HSE gives a neutral Te vacancy (site 3 of 8) in Hg10SSeTe8 (P1) (40-atom cell) a calculated gap between filled and empty levels of 0.128 eV. DFT-LDA predicts that a Sr_Y center in orthorhombic WYB4 (Pbam) (on 1 of 8 sublattice sites) has a calculated gap between filled and empty levels of 0.000 eV. AM05 predicts that CdHg3Se3Te (R3m) has a calculated gap between filled and empty levels of 0.000 eV. AM05 predicts that a Hf_Ta center in cubic Zn2Ta3N (P4132) (on 1 of 12 sublattice sites) has a calculated gap between filled and empty levels of 0.000 eV.